Simulation summary

Q: What does optB88-vdW give for CoMo2Si2 [C2/m] (on the lattice of CoTi2Si2)?
A: The N(E) within ~0.2 eV of E_F is 0.887 states/eV per atom.

Task: estimate the r2SCAN + SOC result for HfTi2N4 [Cmcm] (remark: The undoped crystal's own electrons and holes change the coefficient by 10 μV/K or more up to 10²¹ per cm³ at 300 K, up to 10²¹ at 600 K and up to 10²¹ at 900 K, and the second set's often at heavier doping and lower temperature too. Those values hang on the overlap, and on giving electrons and holes the same relaxation time. r2SCAN can close a real gap. HSE06 gives these bands no gap).
Answer: S (undoped, τ ∝ 1/DOS, 300 K) -8 μV K⁻¹, S (undoped, τ ∝ 1/DOS, 600 K) -22 μV K⁻¹ and S (undoped, τ ∝ 1/DOS, 900 K) -30 μV K⁻¹

Task: estimate the DFT-r2SCAN result for the V-Co-Ni-Rh compound VCoNiRh [No. 47].
Answer: m(V) -1.03 μ_B, m(Co) 1.56 μ_B, m(Ni) 0.31 μ_B and m(Rh) 0.31 μ_B

Task: estimate the r2SCAN shifted to the HSE06 gap result for the Li-Sr-Bi compound Li4SrBi2 [No. 166].
Answer: ordinary refractive index at 589 nm 4.11 and real part of the refractive index for E ∥ c at 589 nm 4.39

Task: estimate the DFT-r2SCAN result for Am2(CN2)3 [No. 12].
Answer: nitrogen 2p occupation number per atom 3.8 and mean energy of the filled nitrogen 2p states measured from the Fermi level -4.38 eV

Q: What does DFT-r2SCAN give for a (011)-oriented surface of α-Ba2ZrF8 (F termination above Ba, F, F and 2 F)?
A: The E_surf is 0.49 J m-2.

Q: What does DFT-r2SCAN give for NiCuBe6 [Fm-3m]?
A: The magnetization M is 0.00 μB/atom.

Task: estimate the r2SCAN shifted to the HSE06 gap result for silver palladium rhodium fluoride (AgPdRhF6) [No. 102].
Answer: refractive index in the long-wavelength limit 2.06, high-frequency dielectric constant 4.25, real part of the complex refractive index at 589 nm 3.01, long-wavelength refractive-index anisotropy 0.015, birefringence Δn at 589 nm 0.238 and photon energy hν at the 1 per micron onset of direct absorption 2.00 eV